Computed values

Pb2NiWO6 (lead nickel tungstate) (space group Fm-3m, cubic); PBE+U; total spin moment: 0.00 μB per formula unit